{"compound": "I-42m Cu2ZnSiTe4(001) on P4/nmm LaSF(001)", "method": "r2SCAN+rVV10 with HSE06 band edges", "valence offset (film less substrate) [eV]": 2.19, "conduction offset (film less substrate) [eV]": 0.72}
{"compound": "intermetallic Pt5Pd", "space_group": "Cmmm", "system": "under +4.5% shear between [001] and [100]", "method": "HSE06", "remark": "without LO-TO splitting", "top optical phonon [cm-1]": 213}
{"compound": "Al0.56Hf0.34Ti0.1O1.72 glass", "method": "r2SCAN+rVV10", "remark": "a learned potential made the glass", "electronic dielectric constant": 3.73, "static dielectric constant": 15.2}
{"compound": "AsCa2O7P", "space_group": "Cm", "system": "electron carriers", "method": "r2SCAN with spin–orbit coupling", "Seebeck coefficient at 900 K (doping 1e+18 per cm³) [μV/K]": -568, "Seebeck coefficient at 900 K (doping 1e+19 per cm³) [μV/K]": -371, "Seebeck coefficient at 900 K (doping 1e+20 per cm³) [μV/K]": -184, "Seebeck coefficient at 900 K (doping 1e+21 per cm³) [μV/K]": -52}
{"compound": "CaBiF5 (calcium bismuth fluoride)", "space_group": "P21/c", "method": "HSE06", "calculated least direct gap [eV]": 6.17, "calculated band gap with spin-orbit coupling [eV]": 5.45, "calculated least direct gap with spin-orbit coupling [eV]": 5.59}
{"compound": "BaGa2Se4", "space_group": "Cccm", "system": "at 600 K", "method": "r2SCAN+rVV10", "median speed (heat carriers along the worst direction) [km/s]": 1.3, "median lifetime (heat carriers along the worst direction) [ps]": 11}
{"compound": "InBiSe2 (indium bismuth selenide)", "space_group": "R3m", "method": "rVV10", "remark": "doubtful: the gap is so narrow that the bands may be inverted", "mean electron mass [m_e]": 0.13}
{"compound": "BaSSeSn", "space_group": "P63mc", "method": "r2SCAN+rVV10", "remark": "without LO-TO splitting", "top optical phonon [cm-1]": 334}
{"compound": "CuHg2AlTe4 (copper mercury aluminum telluride)", "space_group": "Pmn21", "system": "antisite Al on the Cu sublattice, Δμ at the growth limit of lowest defect ΔH_f", "method": "r2SCAN+rVV10 with HSE06 band edges", "remark": "further charges may be stable", "formation energy with Fermi level in mid gap [eV]": 0.95}
{"compound": "iridium (0001) surface", "space_group": "P63/mmc", "system": "11.1 Å thin film", "method": "PBEsol", "density of states within about 0.2 eV of the Fermi level [states/eV per atom]": 1.214}
{"compound": "In2AlAs3", "space_group": "I-4m2", "system": "electrons", "method": "r2SCAN with spin–orbit coupling", "Seebeck coefficient at 300 K (doping 1e+18 per cm³) [μV/K]": -156, "Seebeck coefficient at 300 K (doping 1e+19 per cm³) [μV/K]": -48}
{"compound": "Mn2VSe4", "space_group": "C2/m", "method": "r²SCAN", "energy of formation [eV/atom]": -0.88}
{"compound": "Ca2PdGe (calcium palladium germanide)", "space_group": "P21/m", "method": "r²SCAN", "field gradient Vzz (Pd) [×10²¹ V/m²]": -19.4, "field gradient's asymmetry (Pd)": 0.14, "quadrupole coupling size (Pd) [MHz]": 310, "highest NQR line (Pd) [MHz]": 92.5, "field gradient Vzz (Ge) [×10²¹ V/m²]": 3.68, "field gradient's asymmetry (Ge)": 0.39}
{"compound": "Cu(111) bonded to rutile-structured TiO2(100)", "method": "r2SCAN+rVV10", "remark": "this method failed a lab check: a work of adhesion's change between two substrates", "contact angle [degrees]": 129}
{"compound": "Y2MgSe4", "space_group": "Fd-3m", "method": "r2SCAN+rVV10", "electron density of states mass [m_e]": 0.39, "effective density of conduction states at 300 K [per cm³]": 6.2e+18, "distance to the next conduction band [eV]": 0.50, "hole mass [m_e]": 1.0, "hole density of states mass [m_e]": 2.3, "effective density of valence states at 300 K [per cm³]": 8.8e+19}
{"compound": "intermetallic FeRhIn6", "space_group": "Pmn21", "method": "PBEsol", "largest atomic moment [μB]": 0.95, "magnetisation [T]": 0.07, "size of the spin polarisation at Fermi level [%]": 28, "lead of parallel spins over the best other order [meV per magnetic atom]": 9}
{"compound": "Pd7Sb2Te2Zn", "space_group": "I4/mmm", "method": "r²SCAN", "states at the Fermi level [per eV per atom]": 0.37}
{"compound": "CaGe2O5", "space_group": "P-1", "system": "-1% biaxial strain in the (100) plane", "method": "PET-OMat-S (machine-learned potential)", "lowest optical phonon at the zone centre (negative if imaginary) [cm⁻¹]": 90.90}
{"compound": "C6H12Br2N4NiO2", "space_group": "P21/c", "method": "r2SCAN+rVV10", "nearest neighbours (O–H) [Å]": 0.98, "nearest neighbours (N–H) [Å]": 1.02, "nearest neighbours (C–H) [Å]": 1.08, "nearest neighbours (C–N) [Å]": 1.32, "nearest neighbours (Ni–N) [Å]": 2.03, "nearest neighbours (H–Br) [Å]": 2.31}
{"compound": "SrCa3Zn8", "space_group": "P3m1", "system": "neutral Zn vacancy (site 1 of 4), 36-atom cell, from the pure elements", "method": "AM05", "remark": "doubtful: it includes the strain energy of another functional's geometry", "defect formation energy [eV]": 1.57}
{"compound": "C10H11CrNO2", "space_group": "P21/m", "method": "r2SCAN+rVV10", "bulk modulus [GPa]": 13}
{"compound": "Nb4CoPt3Si4 (niobium cobalt platinum silicide)", "space_group": "Pm", "method": "MACE-MPA-0 (machine-learned potential)", "energy of formation [eV/atom]": -0.81}
{"compound": "TaW3Ni2", "space_group": "Fmm2", "method": "PBEsol", "lowest optical phonon at the zone centre (negative if imaginary) [cm⁻¹]": 74.85}
{"compound": "VSnSe4 (vanadium tin selenide)", "space_group": "C2/m", "method": "rev-vdW-DF2", "volume [Å³/atom]": 23.0}